First-principles data

| Crystal | Symmetry | Case | Theory | Result |
|---|---|---|---|---|
| Rh3Ge2 | Cmcm | - | r²SCAN | absorption cross section per unit volume of a small sphere in water from 400 to 700 nm 14 μm²/μm³; absorption cross section per unit volume of a small sphere in water from 700 to 1350 nm 5.0 μm²/μm³ |
| Sc3GaO | C2/c | - | r²SCAN | average volume per atom 17.8 Å3/atom |
| Zr2Co2In | Cmmm | - | r²SCAN | C11 148 GPa; C12 87.5 GPa; C13 103 GPa; C22 211 GPa; C23 57.2 GPa; C33 182 GPa |
| YWN3 | C2/c | interstitial H | r2SCAN with HSE06 band edges | no. of unpaired e⁻ (charge +1) 0.00; no. of unpaired e⁻ (charge 0) 1; no. of unpaired e⁻ (charge -1) 0.00 |